{"formula": "Sr2Ca3Ga5Si5", "sg": "P-6m2", "xc": "r²SCAN", "wavelength of the dip in reflectivity [nm]": 700, "reflectance at the dip minimum [%]": 33}
{"formula": "DyCu3Ga2", "sg": "P6/mmm", "xc": "r²SCAN", "wavelength of the dip in reflectivity [nm]": 450, "reflectance at the dip minimum [%]": 39}
{"formula": "Sc2CoZnC", "sg": "P4/mmm", "xc": "r²SCAN", "wavelength of the dip in reflectivity [nm]": 620, "reflectance at the dip minimum [%]": 40}
{"formula": "Ti6PdAs2", "sg": "P-62m", "xc": "r²SCAN", "wavelength of the dip in reflectivity [nm]": 440, "reflectance at the dip minimum [%]": 49}
{"formula": "SrZnBi2", "sg": "Pnma", "xc": "r²SCAN+rVV10", "wavelength of the dip in reflectivity [nm]": 630, "reflectance at the dip minimum [%]": 39}
{"formula": "ScPdPt", "sg": "P63/mmc", "xc": "r²SCAN", "wavelength of the dip in reflectivity [nm]": 560, "reflectance at the dip minimum [%]": 44}
{"formula": "Ba2AgO2Cl2", "sg": "I4/mmm", "xc": "r²SCAN", "wavelength of the dip in reflectivity [nm]": 730, "reflectance at the dip minimum [%]": 5}
{"formula": "SrRuO3", "sg": "R-3c", "xc": "r²SCAN", "wavelength of the dip in reflectivity [nm]": 540, "reflectance at the dip minimum [%]": 16}
{"formula": "LaMgPd2P2", "sg": "P-3m1", "xc": "r²SCAN", "wavelength of the dip in reflectivity [nm]": 630, "reflectance at the dip minimum [%]": 31}
{"formula": "Ti4IrAg", "sg": "P4/mmm", "xc": "r²SCAN", "wavelength of the dip in reflectivity [nm]": 620, "reflectance at the dip minimum [%]": 55}
{"formula": "Hf2ZrAgN", "sg": "P4/mmm", "xc": "r²SCAN", "wavelength of the dip in reflectivity [nm]": 520, "reflectance at the dip minimum [%]": 48}
{"formula": "CaMgAgGa2", "sg": "I-4m2", "xc": "r²SCAN", "wavelength of the dip in reflectivity [nm]": 640, "reflectance at the dip minimum [%]": 55}
{"formula": "CaBi", "sg": "P4/mmm", "xc": "r²SCAN+rVV10", "wavelength of the dip in reflectivity [nm]": 440, "reflectance at the dip minimum [%]": 26}
{"formula": "ScHfAu2Ga2", "sg": "P-6m2", "xc": "r²SCAN", "wavelength of the dip in reflectivity [nm]": 420, "reflectance at the dip minimum [%]": 44}
{"formula": "La4Bi3As", "sg": "Cmmm", "xc": "r²SCAN+rVV10", "wavelength of the dip in reflectivity [nm]": 610, "reflectance at the dip minimum [%]": 33}
{"formula": "Sc2PtSi", "sg": "Amm2", "xc": "r²SCAN", "wavelength of the dip in reflectivity [nm]": 450, "reflectance at the dip minimum [%]": 40}
{"formula": "YScBiTe", "sg": "R3m", "xc": "r²SCAN+rVV10", "wavelength of the dip in reflectivity [nm]": 530, "reflectance at the dip minimum [%]": 34}
{"formula": "CaZrP2", "sg": "R-3m", "xc": "r²SCAN", "wavelength of the dip in reflectivity [nm]": 440, "reflectance at the dip minimum [%]": 26}
{"formula": "La2Pt3Ge", "sg": "Fmmm", "xc": "r²SCAN", "wavelength of the dip in reflectivity [nm]": 540, "reflectance at the dip minimum [%]": 41}
{"formula": "Pd3Bi2Se2", "sg": "I213", "xc": "r²SCAN", "wavelength of the dip in reflectivity [nm]": 540, "reflectance at the dip minimum [%]": 48}
{"formula": "MgZnAl4", "sg": "Pmmm", "xc": "r²SCAN", "wavelength of the dip in reflectivity [nm]": 740, "reflectance at the dip minimum [%]": 83}
{"formula": "La2NF2", "sg": "P-3m1", "xc": "r²SCAN+rVV10", "wavelength of the dip in reflectivity [nm]": 560, "reflectance at the dip minimum [%]": 8}
{"formula": "VMnIrGa", "sg": "I-4m2", "xc": "r²SCAN", "wavelength of the dip in reflectivity [nm]": 620, "reflectance at the dip minimum [%]": 52}
{"formula": "Sr2Cu4Ga3Al", "sg": "P-4m2", "xc": "r²SCAN", "wavelength of the dip in reflectivity [nm]": 710, "reflectance at the dip minimum [%]": 69}
{"formula": "Ti2PdN", "sg": "P6_3/mmc", "xc": "r²SCAN", "wavelength of the dip in reflectivity [nm]": 510, "reflectance at the dip minimum [%]": 45}
{"formula": "YNi3As2", "sg": "P-3m1", "xc": "r²SCAN", "wavelength of the dip in reflectivity [nm]": 690, "reflectance at the dip minimum [%]": 40}
{"formula": "Fe3Pt", "sg": "R-3m", "xc": "r²SCAN", "wavelength of the dip in reflectivity [nm]": 400, "reflectance at the dip minimum [%]": 49}
{"formula": "ReTc2N", "sg": "P-6m2", "xc": "r²SCAN", "wavelength of the dip in reflectivity [nm]": 720, "reflectance at the dip minimum [%]": 51}
{"formula": "Pt2SbTe2", "sg": "P6_3/mmc", "xc": "r²SCAN+rVV10", "wavelength of the dip in reflectivity [nm]": 610, "reflectance at the dip minimum [%]": 51}
{"formula": "Sr2ZnSnN", "sg": "P2_1/m", "xc": "r²SCAN+rVV10", "wavelength of the dip in reflectivity [nm]": 460, "reflectance at the dip minimum [%]": 34}
{"formula": "CuGe2Te4", "sg": "P-42m", "xc": "r²SCAN+rVV10", "wavelength of the dip in reflectivity [nm]": 490, "reflectance at the dip minimum [%]": 31}
{"formula": "FeRh3Ga2", "sg": "P-3m1", "xc": "r²SCAN", "wavelength of the dip in reflectivity [nm]": 720, "reflectance at the dip minimum [%]": 46}